Crystal & Space group & Theory & Result \\
\hline
Ba₂TiTaS₆ & R3̄m & r²SCAN & principal component of the electric field gradient at the titanium site -4.05 ×10²¹ V/m²; EFG asymmetry parameter η at the Ti site 0.00; Ti quadrupolar coupling magnitude 24.2 MHz; highest pure quadrupole resonance frequency of titanium 5.18 MHz \\
CaPuCl₆ & R3̄ & r2SCAN+U & principal component of the electric field gradient at the calcium site -0.185 ×10²¹ V/m²; EFG asymmetry parameter η at the Ca site 0.00; Ca quadrupolar coupling magnitude 0.183 MHz; highest pure quadrupole resonance frequency of calcium 0.039 MHz; principal component of the electric field gradient at the chlorine site 6.89 ×10²¹ V/m²; EFG asymmetry parameter η at the Cl site 0.28 \\
La₂PtTe & R3m & r2SCAN+rVV10 & principal component of the electric field gradient at the tellurium site 5.75 ×10²¹ V/m²; EFG asymmetry parameter η at the Te site 0.00 \\
TlNiRu2O8 & C2/m & r2SCAN+U & principal component of the electric field gradient at the ruthenium site -2.84 ×10²¹ V/m²; EFG asymmetry parameter η at the Ru site 0.51; Ru quadrupolar coupling magnitude 31.5 MHz; highest pure quadrupole resonance frequency of ruthenium 9.05 MHz \\
CaZrF₆ (calcium zirconium hexafluoride) & Cmme & r²SCAN & principal component of the electric field gradient at the calcium site 2.25 ×10²¹ V/m²; EFG asymmetry parameter η at the Ca site 0.31; Ca quadrupolar coupling magnitude 2.22 MHz; highest pure quadrupole resonance frequency of calcium 0.471 MHz; principal component of the electric field gradient at the zirconium site 9.76 ×10²¹ V/m²; EFG asymmetry parameter η at the Zr site 0.22 \\
Hf₉Re₄Si & P6₃/mmc & r²SCAN & principal component of the electric field gradient at the silicon site -1.88 ×10²¹ V/m²; EFG asymmetry parameter η at the Si site 0.00 \\
Ra2AcNbO6 & C2/m & r²SCAN & principal component of the electric field gradient at the radium site -10.1 ×10²¹ V/m²; EFG asymmetry parameter η at the Ra site 0.89; principal component of the electric field gradient at the actinium site -10.8 ×10²¹ V/m²; EFG asymmetry parameter η at the Ac site 0.67; principal component of the electric field gradient at the niobium site -0.59 ×10²¹ V/m²; EFG asymmetry parameter η at the Nb site 0.83 \\
FeNiPd & I4mm & r²SCAN & principal component of the electric field gradient at the palladium site 3.84 ×10²¹ V/m²; EFG asymmetry parameter η at the Pd site 0.00; Pd quadrupolar coupling magnitude 61.3 MHz; highest pure quadrupole resonance frequency of palladium 18.4 MHz \\
Mg₂NbPd₃Sb₃ & Cc & r²SCAN & principal component of the electric field gradient at the niobium site -1.55 ×10²¹ V/m²; EFG asymmetry parameter η at the Nb site 0.33; Nb quadrupolar coupling magnitude 12.0 MHz; highest pure quadrupole resonance frequency of niobium 1.98 MHz \\
MoRh₆Pd & P4/mmm & r²SCAN & principal component of the electric field gradient at the molybdenum site -1.02 ×10²¹ V/m²; EFG asymmetry parameter η at the Mo site 0.00; Mo quadrupolar coupling magnitude 0.544 MHz; highest pure quadrupole resonance frequency of molybdenum 0.163 MHz; principal component of the electric field gradient at the palladium site -0.89 ×10²¹ V/m²; EFG asymmetry parameter η at the Pd site 0.00 \\
SrLa₄As₅ & Immm & r2SCAN+rVV10 & principal component of the electric field gradient at the strontium site -2.38 ×10²¹ V/m²; EFG asymmetry parameter η at the Sr site 0.60; Sr quadrupolar coupling magnitude 17.5 MHz; highest pure quadrupole resonance frequency of strontium 2.84 MHz \\
ReOs3 & P63/mmc & r²SCAN & principal component of the electric field gradient at the rhenium site -9.08 ×10²¹ V/m²; EFG asymmetry parameter η at the Re site 0.00; Re quadrupolar coupling magnitude 426 MHz; highest pure quadrupole resonance frequency of rhenium 128 MHz \\
EuMgPb & Pnma & r²SCAN & principal component of the electric field gradient at the europium site 4.55 ×10²¹ V/m²; EFG asymmetry parameter η at the Eu site 0.38; Eu quadrupolar coupling magnitude 99.3 MHz; highest pure quadrupole resonance frequency of europium 29.0 MHz; principal component of the electric field gradient at the magnesium site 0.53 ×10²¹ V/m²; EFG asymmetry parameter η at the Mg site 0.30 \\
C₁₈H₁₆AuCl₂N₂P & P1̄ & r2SCAN+rVV10 & principal component of the electric field gradient at the phosphorus site -5.25 ×10²¹ V/m²; EFG asymmetry parameter η at the P site 0.08 \\
Ba₂MnScTe₅ & Cmc2₁ & r2SCAN+rVV10 & principal component of the electric field gradient at the manganese site -0.91 ×10²¹ V/m²; EFG asymmetry parameter η at the Mn site 0.84; Mn quadrupolar coupling magnitude 7.24 MHz; highest pure quadrupole resonance frequency of manganese 1.97 MHz; principal component of the electric field gradient at the scandium site -1.11 ×10²¹ V/m²; EFG asymmetry parameter η at the Sc site 0.91 \\
MgNiPuO₆ & C2/c & r2SCAN+U & principal component of the electric field gradient at the magnesium site 0.80 ×10²¹ V/m²; EFG asymmetry parameter η at the Mg site 0.27; Mg quadrupolar coupling magnitude 3.83 MHz; highest pure quadrupole resonance frequency of magnesium 1.13 MHz; principal component of the electric field gradient at the nickel site -4.75 ×10²¹ V/m²; EFG asymmetry parameter η at the Ni site 0.06 \\